First-principles data

We ran r²SCAN on ScTc (No. 51) and found that its volume of the unit cell is 68.60 Å³ and its number of atoms in the cell is 4.